crystal & symmetry & system & theory & lowest zone-centre optic mode frequency (negative when imaginary) [cm^-1] \\
\hline
Hg2SnGeP4 & I-4 & - & PET-OMat-S (machine-learned potential) & 34.84 \\
trigonal BaMnWO$_{6}$ & #149 & +1% uniaxial strain parallel to [11$\bar{2}$0] & CHGNet 0.3.0 (machine-learned potential) & 69.52 \\